Computed values

Cs2K2AgAuSb2 (space group P-1) / HSE06 hybrid DFT (remark: doubtful: it includes the strain energy of another functional's geometry) / mixing energy relative to CsKAgSb and CsKAuSb in the P21/m structure: -0.785 meV atom⁻¹